Computed values

ICl (Cmcm) by r2SCAN+rVV10 => computed E_g (direct) 1.78 eV